DFT results

formula	space group	functional	result
Al$_2$PtYZn	I4mm	DFT-HSE06	volume of the unit cell (10 atoms) 186.9 Å³
As$_3$In$_6$PSb$_2$	Cm	DFT-PBEsol	unit cell volume (24 atoms) 584.5 Å³
Li2IrS3	C2/m	DFT-PBEsol	cell volume V 500.1 Å³; number of atoms in the cell 24
In$_2$O$_3$	R$\bar{3}$	DFT-PBE	unit-cell volume (hexagonal axes) 426.7 Å³; number of atoms in the cell 30; volume per atom 14.22 Å³
BaZn2O3	Cmc21	r²SCAN+rVV10	unit cell volume (Z = 4) 354.0 Å³
AlAs$_6$Ga$_2$In$_3$	P31m	SCAN	volume of the conventional unit cell 305.6 Å³; number of formula units Z 1
Cl$_2$Ni	P4$_2$nm	DFT (LDA)	cell volume V 100.1 Å³; number of formula units Z 2
CsCl-type MnRh	-	DFT-r2SCAN	volume of the conventional unit cell 27.74 Å³; number of formula units Z 1; volume per atom 13.87 Å³
MgHg2ZnO4	Pmmm	MACE-MPA-0 (machine-learned potential)	volume of the unit cell 104.4 Å³; number of atoms in the cell 8
In$_2$SSe	Cm	PBE+D3(BJ)	unit cell volume 667.1 Å³; number of formula units Z 6
SnGe3P4	C2/m	PET-OMAD-S+D3(BJ) (machine-learned potential)	volume of the unit cell 680.7 Å³; number of formula units Z 4
AgFe	P4/mmm	rSCAN	unit cell volume 29.72 Å³; number of formula units Z 1; volume per atom 14.86 Å³